Simulation summary

ZrCuSiAs-type LaZnAsO, F substitutional on O, in the growth that favours it most | r2SCAN with HSE06 band edges (remark: further charges may be stable) | E_form at the VBM (q = +1): -0.91 eV
trigonal Ca-La-Ir compound Ca3LaIr8 (space group P3m1, #156) | DFT-r2SCAN | compression modulus: 184 GPa
monoclinic La4CN (space group P2/m, #10) | r2SCAN+rVV10 | electronic DOS at the Fermi energy: 0.63 per eV per atom
orthorhombic Pt-Fe-Ni compound Pt2FeNi (space group Imm2, #44) | DFT-HSE06 (remark: doubtful: it includes the strain energy of another functional's geometry) | E_form: -0.35 eV/atom
tetragonal Sc-Zr-Cu compound ScZrCu (space group I4mm, #107) | DFT-r2SCAN | L* (CIELAB colour): 81 | redness (a*): -2 | CIELAB b*: 2 | CIELAB chroma C*: 3
monoclinic Ti2IrSi2 (titanium iridium silicide) (space group C2/m, #12), Ru substitutional on Ir, 1 in 6 | DFT (LDA) | N(E) within ~0.4 eV of EF: 0.659 states/eV per atom
monoclinic Ca-Pt-Au compound Ca8PtAu2 (space group C2/m, #12) | DFT-r2SCAN | electronic DOS at the Fermi energy: 0.64 per eV per atom
monoclinic Al2Si2O7 (space group C2/c, #15) | DFT-r2SCAN | crystal density: 3.19 g cm⁻³ | energy above the lowest-energy combination of other phases: 8 meV per atom | cohesive energy per atom: 6.46 eV/atom; vs experiment: Al2Si2O7 (metakaolinite): density 2.6 g/cm³ (298 K)
tetragonal Fe-Al compound Fe2Al3 (space group I4/mmm, #139) | PBEsol+DMFT at 600 K with a fixed double counting, paramagnetic | gap in the paramagnetic DMFT spectral function: 0.0 eV | DMFT mass enhancement: 1.47 | electronic specific heat coefficient γ per formula unit from dynamical mean-field theory: 19.4 mJ/(mol K²) | max. local √⟨m_z²⟩ (DMFT): 1.65 μB | maximum persistent local moment μ_loc (one Cartesian component, paramagnetic DMFT): 0.33 μB
tetragonal Cs2SeCl4Br2 (space group I4/mmm, #139) | HISS | minimum optical phonon frequency ω_min at the Γ point (imaginary modes negative): 34.94 1/cm
monoclinic Rb2Tl2CdF6 (rubidium thallium cadmium fluoride) (space group C2/m, #12) | DFT-HSE06 | calculated band gap: 4.81 eV
Ruddlesden–Popper Sr3V2O7 (space group I4/mmm) | r2SCAN+U | crystal density: 5.24 g cm⁻³
Li2SrAg2Sb2 (space group R-3m) | DFT-r2SCAN | per-atom electron population of the occupied Ag(4d) states: 9.9 | Ag 4d-band center vs. EF (occupied states): -5.28 eV | per-atom electron population of the occupied Sb(5s) states: 1.7 | Sb 5s-band center vs. EF (occupied states): -9.78 eV | per-atom electron population of the occupied Sb(5p) states: 4.6 | Sb 5p-band center vs. EF (occupied states): -2.66 eV
monoclinic Ag(C8H6ON4S)(PF6) (space group Cm, #8) | DFT-HSE06 | high-frequency relative permittivity: 2.86 | refractive index (RI): 1.69 | double refraction: 0.159 | sub-bandgap reflectance: 0.066 | αe: 26.9 Å³ per formula unit
cubic MgCoAl4O8 (magnesium cobalt aluminum oxide) (space group F-43m, #216) | DFT-r2SCAN | magnetization M: 0.21 μ_B/atom
cubic ScSb(100)/orthorhombic Sr2Ge(001) | r2SCAN+rVV10 (remark: this method failed a lab check: work of separation) | work of separation: 0.880 J/m²
trigonal KTlPtF6 (potassium thallium platinum fluoride) (space group P-31c, #163) | r2SCAN shifted to the HSE06 gap | n(E ⊥ c) at 589 nm: 1.69 | refractive index n in the crystallographic c direction at λ = 589 nm: 1.67
rhombohedral La-Pt compound La3Pt4 (space group R-3, #148) | r2SCAN+D4 | compression modulus: 100 GPa
CaGa3 (space group P63/mmc) | DFT-r2SCAN | real permittivity ε′ at 633 nm: -15 | absorptive part ε2 of the complex permittivity for 633 nm light: 29
monoclinic Sc4Rh8Zn2InGe (space group C2/m, #12) | HISS | calculated band gap: 0.00 eV
Ce3Ga4Cl (space group I4/mcm) | DFT-r2SCAN | unscreened intraband plasma energy: 2.18 eV | minimum principal-axis bare plasma energy ħω_p,min: 2.12 eV | lowest plasmon energy: 13.25 eV | solar absorptance of an opaque sample: 48 % | daylight transmittance of a 10 nm film: 25 % | width of the energy range where the principal components of Re ε differ in sign: 0.00 eV
Ca2GaGe2 (space group P4/mbm) | DFT-r2SCAN | absorptive part of the interband relative permittivity at 3 eV: 13 | absorptive part of the interband relative permittivity at 5 eV: 5.6
SrCaO2 (space group P4/mmm), at 4 GPa | rigid-ion Morse (force field) | minimum optical phonon frequency ω_min at the Γ point (imaginary modes negative): 122.8 1/cm
orthorhombic C8H9BrO2 (space group Pnma, #62) | r2SCAN+rVV10 | mean atoms-in-molecules (AIM) charge on C: 0.23 e | mean atoms-in-molecules (AIM) charge on H: 0.07 e | mean atoms-in-molecules (AIM) charge on O: -1.16 e | mean atoms-in-molecules (AIM) charge on Br: -0.10 e
Ac2FePuO8 (space group P-1) | DFT-HSE06 | maximum absolute site-projected moment within Fe spheres: 2.55 μB | maximum absolute site-projected moment within Pu spheres: 1.13 μB
cubic CaRhAs (calcium rhodium arsenide) (space group P2_13, #198) | rMS-RPBEl | mean atomic volume: 22.0 Å3/atom
CdS (space group P63mc), holes | HSE06 + spin-orbit coupling | S at carrier concentration 1e+18 cm⁻³ and T = 600 K: 668 μV K⁻¹ | S at carrier concentration 1e+19 cm⁻³ and T = 600 K: 470 μV K⁻¹ | S at carrier concentration 1e+20 cm⁻³ and T = 600 K: 276 μV K⁻¹ | S at carrier concentration 1e+21 cm⁻³ and T = 600 K: 110 μV K⁻¹
monoclinic La-In-Al compound La3In2Al2 (space group C2/m, #12) | DFT-r2SCAN | magnetisation μ0M: 0.040 T | spin polarisation at the Fermi level: 7 %
orthorhombic Cs-Au-Ga compound CsAu3Ga2 (space group Pnma, #62) | Meep, on r2SCAN | WGP extinction ratio at 193 nm: 12.0 dB | WGP transmittance at 193 nm: 24 %
monoclinic YAgS2 (yttrium silver sulfide) (space group C2, #5), (100) face, 16.6 Å film | DFT (LDA) | CBM depth below vacuum: 4.75 eV
BaMgAu2In (space group I-4m2) | DFT-r2SCAN | mean Bader basin volume V_Bader of Ba: 27.3 Å^3 | mean Bader basin volume V_Bader of Mg: 8.0 Å^3 | mean Bader basin volume V_Bader of Au: 33.9 Å^3 | mean Bader basin volume V_Bader of In: 25.3 Å^3
trigonal W2VS4Se2 (space group P3m1, #156), spins ferromagnetic | DFT (LDA) (remark: doubtful: it includes the strain energy of another functional's geometry) | E_form: -0.91 eV/atom